Computed values

formula & method & net moment [μB per atom] \\
\hline
olivine Mn$_{2}$GeS$_{4}$ & r²SCAN & 0.00 \\